## NaTeF5 (Pnma)
DFT-r2SCAN results
electron DOS mass m_de: 1.1 m0
effective conduction band density of states (300 K): 2.9e+19 cm^-3
energy offset of the second conduction band from the first: 0.20 eV
effective mass of a hole (m*_h): 6.6 m0
density of states effective mass of holes: 6.7 m0
effective valence band density of states (300 K): 4.4e+20 cm^-3

## NaLa2PaN4 (Fmm2)
DFT-r2SCAN results
electron DOS mass m_de: 1.5 m0
effective conduction band density of states (300 K): 4.7e+19 cm^-3
energy offset of the second conduction band from the first: 1.53 eV
effective mass of a hole (m*_h): 1.3 m0
density of states effective mass of holes: 3.3 m0
effective valence band density of states (300 K): 1.5e+20 cm^-3

## K3Na3CdCl8 (R-3m)
r2SCAN+rVV10 results
electron DOS mass m_de: 0.53 m0
effective conduction band density of states (300 K): 9.6e+18 cm^-3
energy offset of the second conduction band from the first: 1.81 eV
effective mass of a hole (m*_h): 5.5 m0
density of states effective mass of holes: 12 m0
effective valence band density of states (300 K): 9.9e+20 cm^-3

## Ce2Hf2O5Se2 (I4/mmm)
DFT-r2SCAN results
electron DOS mass m_de: 1.1 m0
effective conduction band density of states (300 K): 2.8e+19 cm^-3
energy separation to the next conduction band of the same spin: 0.05 eV
energy separation to the opposite-spin conduction band minimum: 0.17 eV
effective mass of a hole (m*_h): 4.1 m0
density of states effective mass of holes: 2.9 m0